At the r2SCAN with spin–orbit coupling level, electrons in Sr2SnO4 (space group P42/ncm) shows a highest power factor over relaxation time (300 K) of 2.7 ×10¹⁰ W/(m K² s), a highest power factor over relaxation time (600 K) of 7.4 ×10¹⁰ W/(m K² s) and a highest power factor over relaxation time (900 K) of 13 ×10¹⁰ W/(m K² s).
At the r2SCAN-L level, a neutral Ru vacancy in Ag1 P1 Ru1 Sr1 (space group P4/nmm) (supercell of 32 atoms) shows a density of states within about 0.4 eV of the Fermi level of 0.454 states/eV per atom.
According to DFT (r2SCAN), Nb1 Ti2 Zr1 (space group P4/mmm) has a plasma frequency of 3.59 eV, a rms Fermi velocity of 3.12 ×10⁵ m/s, a resistivity times mean free path of 13.1 ×10⁻¹⁶ Ω m², a lowest plasma frequency of 3.18 eV, a highest plasma frequency of 3.78 eV and a resistivity times mean free path along best axis of 11.5 ×10⁻¹⁶ Ω m².
According to DFT (r2SCAN), Au1 Pt2 Sr3 (space group Cmmm) has an electrons per atom (filled shells, Pt 5d) of 9.6, a band centre from the Fermi level (filled shells, Pt 5d) of -2.57 eV, an electrons per atom (filled shells, Au 5d) of 9.9 and a band centre from the Fermi level (filled shells, Au 5d) of -4.76 eV.